La2TiIr4P3 in P-4m2; DFT-r2SCAN; energy above hull: 113 meV/atom; cohesive energy: 6.22 eV/atom; states at Fermi level: 0.49 per eV per atom; unenhanced Sommerfeld coefficient: 11.5 mJ/(mol K²); density: 11.35 g/cm³; formation energy with spin-orbit coupling: -1.085 eV/atom
AgIn in Pmmn; DFT-r2SCAN; energy above hull: 62 meV/atom; cohesive energy: 2.63 eV/atom; states at Fermi level: 0.28 per eV per atom; unenhanced Sommerfeld coefficient: 1.30 mJ/(mol K²); density: 8.99 g/cm³
Y3Au7Ga4 in C2/m; DFT-r2SCAN; energy above hull: 14 meV/atom; cohesive energy: 4.08 eV/atom; states at Fermi level: 0.42 per eV per atom; unenhanced Sommerfeld coefficient: 13.9 mJ/(mol K²); density: 11.76 g/cm³; formation energy with spin-orbit coupling: -0.704 eV/atom
BaCaGa3 in Cmcm; DFT-r2SCAN; energy above hull: 34 meV/atom; cohesive energy: 3.05 eV/atom; states at Fermi level: 0.67 per eV per atom; unenhanced Sommerfeld coefficient: 7.90 mJ/(mol K²); density: 4.57 g/cm³
tetragonal Ca2Cu3Ga4Al in No. 115; DFT-r2SCAN; energy above hull: 62 meV/atom; cohesive energy: 3.46 eV/atom; states at Fermi level: 0.37 per eV per atom; unenhanced Sommerfeld coefficient: 8.8 mJ/(mol K²); density: 5.37 g/cm³
tetragonal Mn2Ir5GeB2 in No. 127; DFT-r2SCAN; energy above hull: 0.0 meV/atom; cohesive energy: 6.27 eV/atom; states at Fermi level: 0.16 per eV per atom; unenhanced Sommerfeld coefficient: 3.9 mJ/(mol K²); density: 15.13 g/cm³; formation energy with spin-orbit coupling: -0.409 eV/atom
La2CuZn7 in P-4m2; DFT-r2SCAN; energy above hull: 30 meV/atom; cohesive energy: 2.53 eV/atom; states at Fermi level: 0.59 per eV per atom; unenhanced Sommerfeld coefficient: 13.8 mJ/(mol K²); density: 6.97 g/cm³
Ba3Zn4Al2 in C2/m; DFT-r2SCAN; energy above hull: 12 meV/atom; cohesive energy: 2.38 eV/atom; states at Fermi level: 0.60 per eV per atom; unenhanced Sommerfeld coefficient: 12.78 mJ/(mol K²); density: 4.78 g/cm³
orthorhombic K2MnAuS4 in No. 70; r2SCAN+rVV10; energy above hull: 166 meV/atom; cohesive energy: 3.45 eV/atom; states at Fermi level: 0.10 per eV per atom; unenhanced Sommerfeld coefficient: 1.92 mJ/(mol K²); density: 3.84 g/cm³; formation energy with spin-orbit coupling: -0.773 eV/atom
tetragonal HfFeIn5 in No. 123; DFT-r2SCAN; energy above hull: 100 meV/atom; cohesive energy: 3.31 eV/atom; states at Fermi level: 0.41 per eV per atom; unenhanced Sommerfeld coefficient: 6.79 mJ/(mol K²); density: 8.98 g/cm³; formation energy with spin-orbit coupling: -0.029 eV/atom
tetragonal Y2Pt2Ag in No. 127; DFT-r2SCAN; energy above hull: 37 meV/atom; cohesive energy: 5.54 eV/atom; states at Fermi level: 0.52 per eV per atom; unenhanced Sommerfeld coefficient: 6.10 mJ/(mol K²); density: 10.44 g/cm³; formation energy with spin-orbit coupling: -1.011 eV/atom
FeNi in Cm; DFT-r2SCAN; energy above hull: 76 meV/atom; cohesive energy: 4.69 eV/atom; states at Fermi level: 0.73 per eV per atom; unenhanced Sommerfeld coefficient: 3.46 mJ/(mol K²); density: 8.44 g/cm³; vs experiment: FeNi (tetrataenite, P4/mmm): density = 8.275 g/cm³ (calculated from cell)